[r2SCAN with spin–orbit coupling] CoGa3 (P4_2/mnm) (remark: The undoped crystal's own electrons and holes change the coefficient by 10 μV/K or more up to 10²¹ per cm³ at 300 K, up to 10²¹ at 600 K and up to 10²¹ at 900 K, and the second set's often at heavier doping and lower temperature too. Those values, of which some even have their sign reversed, hang on the overlap, and on giving electrons and holes the same relaxation time): thermopower S (undoped, T = 300 K) = -5 μV K⁻¹, thermopower S (undoped, T = 600 K) = -16 μV K⁻¹, thermopower S (undoped, T = 900 K) = -31 μV K⁻¹
[HSE06 with spin–orbit coupling] ordered ZnTe0.75Se0.25 (P-43m): thermopower S (undoped, T = 900 K) = -515 μV K⁻¹
[r2SCAN with spin–orbit coupling] FeB-type hafnium monosilicide (remark: The undoped crystal's own electrons and holes change the coefficient by 10 μV/K or more up to 10²¹ per cm³ at 300 K, up to 10²¹ at 600 K and up to 10²¹ at 900 K, and the second set's often at heavier doping and lower temperature too. Those values, of which some even have their sign reversed, hang on the overlap, and on giving electrons and holes the same relaxation time. HSE06 gives these bands no gap): thermopower S (undoped, T = 300 K) = -19 μV K⁻¹, thermopower S (undoped, T = 600 K) = -27 μV K⁻¹, thermopower S (undoped, T = 900 K) = -30 μV K⁻¹
[HSE06 with spin–orbit coupling] CaIrIn4 (Pmma): undoped c-axis Seebeck coefficient at room temperature = -1 μV K⁻¹, undoped c-axis Seebeck coefficient at 600 K = -2 μV K⁻¹, undoped c-axis Seebeck coefficient at 900 K = -4 μV K⁻¹